DFT results

PBEsol+U predicts that HfNbO4 [I41md] has an electronic dielectric constant of 5.39, a phonon contribution to the static permittivity of 27.3, a n of 2.32, a birefringence magnitude of 0.075, a reflectivity below the band gap of 0.158 and an electronic polarizability of 10.4 Å³ per formula unit.